Simulation summary

formula & space group & theory & remark & enthalpy of formation [eV per atom] & expt. \\
\hline
orthorhombic TaNb12Ir3 & Pmmm & r²SCAN & - & -0.4 & - \\
PbNi2ScO6 & R3 & r2SCAN+U & - & -1.8 & - \\
LiSr2ReN4 & P21/m & r²SCAN & - & -1.0 & - \\
Ni2AuAl & P4/mmm & r²SCAN & - & -0.4 & - \\
orthorhombic Sr2TaN3 & Cmcm & r²SCAN & - & -1.3 & - \\
cementite (Fe3C) & Pnma & r²SCAN & - & 0.2 & formation enthalpy 21 kJ/mol (cementite) \\
tetragonal Sc5PtAu4 & P4/mmm & HSE06 & doubtful: it includes the strain energy of another functional's geometry & -1.0 & - \\
SrCaAlGa & F-43m & HSE06 & - & -0.2 & - \\
hexagonal BaIr2In9 & P6/mmm & HSE06 & doubtful: it includes the strain energy of another functional's geometry & -0.4 & - \\
orthorhombic TaPd2 & Immm & HSE06 & - & -0.6 & - \\
monoclinic GdY3O4F4 & Cm & SevenNet-0 (machine-learned potential) & - & -3.8 & - \\
cubic LiScRhSb & F-43m & PBEsol & - & -0.9 & - \\
trigonal NiCoAsO6 & P-31c & r²SCAN & - & -1.1 & - \\
orthorhombic Sr2ZnTe3 & Pnma & r2SCAN+rVV10 & - & -1.5 & - \\
monoclinic TiTa3N6 & Cm & r²SCAN & - & -1.3 & - \\
rhombohedral K4Y3PuSe8 & R-3m & r2SCAN+rVV10 & - & -2.0 & - \\
rhombohedral Ba2Pd7 & R-3m & r²SCAN & - & -0.5 & - \\
TiCu2 & Cmcm & MACE-MPA-0 (machine-learned potential) & - & -0.1 & - \\
orthorhombic HfNb2 & Cmcm & HSE06 & - & 0.1 & - \\
tetragonal ZrRuAg2 & P4/mmm & PBEsol & - & -0.1 & - \\
β-SrCN2 & R-3m & PET-OMAD-S (machine-learned potential) & - & -0.9 & SrCN2 (phase not stated): formation enthalpy -72.5 kcal/mol, or -0.786 eV/atom (298 K) \\
orthorhombic MgZnTe2 & Pna21 & r2SCAN+rVV10 & - & -0.8 & - \\
orthorhombic TiRhCu & Cmcm & PBEsol & - & -0.5 & - \\
Ca6PdAg2 & Immm & r²SCAN & - & -0.3 & - \\